Computed values

compound & symmetry & method & heat capacity at constant pressure at 300 K by PBEsol [J/(mol K)] & observed \\
\hline
Mg4B6O13 & I-43m & PBEsol, quasi-harmonic to first order, at constant pressure, with the electrons' part, if any & 317 & - \\
CoFe₇ & Im3̄m & PBEsol, quasi-harmonic to first order, at constant pressure, with the electrons' part, if any & 185.6 & - \\
ZnAg₄ & I4/m & PBEsol, quasi-harmonic to first order, at constant pressure, with the electrons' part, if any & 128.0 & - \\
hexagonal InNi₃ & - & PBEsol, quasi-harmonic to first order, at constant pressure, with the electrons' part, if any & 99.2 & - \\
Tb4Bi3 & I-43d & PBEsol, quasi-harmonic to first order, at constant pressure, with the electrons' part, if any & 180.6 & - \\
CoFeB₂ & Pmc2₁ & PBEsol, quasi-harmonic to first order, at constant pressure, with the electrons' part, if any & 74.4 & - \\
coesite (silicon dioxide) (SiO2) & - & PBEsol, quasi-harmonic to first order, at constant pressure, with the electrons' part, if any & 45.3 & heat capacity = 10.75 cal/(mol K) (coesite, 298 K) \\
HgPd & P6₃/mmc & PBEsol, quasi-harmonic to first order, at constant pressure, with the electrons' part, if any & 51.2 & - \\
Co₅Mg₂B₄ & Fmmm & PBEsol, quasi-harmonic to first order, at constant pressure, with the electrons' part, if any & 221 & - \\
RhU₂C₂ & I4/mmm & PBEsol, quasi-harmonic to first order, at constant pressure, with the electrons' part, if any & 112.0 & - \\
3R-copper gallium oxide (CuGaO2) & - & PBEsol, quasi-harmonic to first order, at constant pressure, with the electrons' part, if any & 78.4 & - \\
α-germanium monotelluride (GeTe) & - & PBEsol, quasi-harmonic to first order, at constant pressure, with the electrons' part, if any & 49.4 & heat capacity = 49.8 J/(mol K) (298 K) \\